DFT results

rigid-ion Morse (force field) gives Sr2SiO4 in Fddd a lowest zone-center optical phonon frequency (negative if imaginary) of 52.66 1/cm. r²SCAN predicts that the F_O–Sr_Hf complex in ordered Hf0.5Zr0.5O2 in Pc (alloy in an ordered configuration) (remark: the host may rearrange around F_O–Sr_Hf(+1)) has a metastable transition level ε(+/0) measured from the VBM of 0.24 eV.